First-principles data

## Hf0.381Sn0.619O2 (P4_2/mnm), statistically disordered mixed crystal
HSE results
calculated band gap: 3.92 eV

## MgRh3(SO4)6 (R3)
r²SCAN results
calculated band gap: 0.00 eV

## S2Se2SnW (Cm), 2D form, layer count 1
HISS results
calculated band gap: 0.00 eV

## OsRuFe2P8 (C2/m), +2% uniaxial strain along [001], other dimensions held
WC results
calculated band gap: 0.34 eV

## CoGa15O48Si16 (P31m)
HSE results
calculated band gap: 2.15 eV

## Ba2CuS6Ta (P-3m1)
HSE results
calculated band gap: 0.34 eV

## elemental fluorine (C2/m), pressurized to 4.5 GPa
DD-r2SCANH results
calculated band gap: 10.12 eV

## La5O12V2 (C2)
r2SCAN+U results
calculated band gap: 1.47 eV

## Cs2S3Zn2 (C2/m)
r2SCAN+rVV10 results
calculated band gap: 2.41 eV

## Ag2GeS4Sr (Pmn2_1)
HSE results
calculated band gap: 2.33 eV
experimental value: Ag2GeS4Sr (tetragonal): band gap 1.73 eV

## LaRh3Ge2 (Imma)
r²SCAN results
calculated band gap: 0.00 eV

## Mg23SiY6 (Fm-3m)
r²SCAN results
calculated band gap: 0.00 eV